Crystal; Symmetry; System; Method; Result
TiW3S4Se4; P3m1; -; LDA; D(E) averaged from about 0.4 eV below to about 0.4 eV above EF 0.155 states/eV per atom
Hf2Zr4B3C; C2, #5; -; HSE12s; "D(E) averaged from about 0.4 eV below to about 0.4 eV above EF 0.415 states/eV per atom; mixing energy relative to HfZr2C2 and HfZr2B2 in the Immm structure -2.733 meV/atom"
Hf3GeCN; P-3m1, #164; substitutional oxygen impurity at the nitrogen site (O_N), 25% O-doped; r2SCAN+SOC; D(E) averaged from about 0.4 eV below to about 0.4 eV above EF 0.311 states/eV per atom
Co2AlSi2; P-3m1, #164; substitutional platinum impurity at the aluminum site (Pt_Al), 1/6 substitution; SCAN+rVV10; D(E) averaged from about 0.4 eV below to about 0.4 eV above EF 0.421 states/eV per atom
LaFeIrSi2; F222, #22; ordered, space group I-4m2; optB88-vdW; D(E) averaged from about 0.4 eV below to about 0.4 eV above EF 0.562 states/eV per atom
A15 Cr3Si; -; substitutional copper impurity at the chromium site (Cu_Cr), 1/24 substitution; HSE06; D(E) averaged from about 0.4 eV below to about 0.4 eV above EF 0.495 states/eV per atom
Mo4Cr3; P6/mmm; -; HISS; D(E) averaged from about 0.4 eV below to about 0.4 eV above EF 0.629 states/eV per atom
MoCoPt2; Pmm2; spins 90° spiral; HSE06; "D(E) averaged from about 0.4 eV below to about 0.4 eV above EF 0.397 states/eV per atom; maximum atom-resolved spin moment 2.390 μB"
FeIr3; Pm-3m, #221; uniaxial strain ε = +2.25% along [110]; OFR2; "D(E) averaged from about 0.4 eV below to about 0.4 eV above EF 1.032 states/eV per atom; maximum atom-resolved spin moment 2.701 μB"
Sr18Al17SnSi36; R3m, #160; -; SOGGA11; D(E) averaged from about 0.4 eV below to about 0.4 eV above EF 0.210 states/eV per atom
Ba2Au3Ge; Pmm2, #25; substitutional palladium impurity at the gold site (Pd_Au) (next to 3 Au), 16.7% Pd-doped; r²SCAN; D(E) averaged from about 0.4 eV below to about 0.4 eV above EF 0.490 states/eV per atom
ZrNb2VN4; Pmm2, #25; substitutional tungsten impurity at the niobium site (W_Nb) (site 1 of 2), 1/8 substitution; OFR2; D(E) averaged from about 0.4 eV below to about 0.4 eV above EF 0.378 states/eV per atom